α-manganese arsenide (space group No. 194), double counting: following, bands: r2scan, kelvin: 600, wavelength: 5000 | r2SCAN+DMFT at 600 K with no U on the anions, paramagnetic, from the conductivity under 0.5 eV | DMFT plasma frequency from the optical conductivity below 0.5 eV 3.57 eV